DFT results

ordered NbSe₀.₇₅S₁.₂₅ (Cm)
functional: PET-OMat-S (machine-learned potential)
remark: doubtful: it includes the strain energy of another functional's geometry
energy of mixing from NbSe2 and NbS2 in the P-3m1 structure: -2.246 meV/atom